[r2SCAN meta-GGA] Y6Si2Bi in Immm, orthorhombic: E_hull = 77 meV atom⁻¹, cohesive energy = 4.69 eV/atom, DOS at the Fermi level = 0.57 per eV per atom, γ_band = 12.06 mJ/(mol K²), mass density = 5.51 g/cc, ΔHf (incl. SOC) = -0.646 eV/atom
[r2SCAN meta-GGA] MgRhAs in P-62m, hexagonal: E_hull = 59 meV atom⁻¹, cohesive energy = 3.99 eV/atom, DOS at the Fermi level = 0.31 per eV per atom, γ_band = 2.16 mJ/(mol K²), mass density = 7.00 g/cc
[r2SCAN meta-GGA] HfMnAu6 in C2/m: E_hull = 43 meV atom⁻¹, cohesive energy = 4.11 eV/atom, DOS at the Fermi level = 0.33 per eV per atom, γ_band = 6.24 mJ/(mol K²), mass density = 16.76 g/cc, ΔHf (incl. SOC) = -0.359 eV/atom
[r2SCAN meta-GGA] SrYAl4 in F-43m, cubic: E_hull = 52 meV atom⁻¹, cohesive energy = 3.77 eV/atom, DOS at the Fermi level = 0.46 per eV per atom, γ_band = 6.48 mJ/(mol K²), mass density = 3.63 g/cc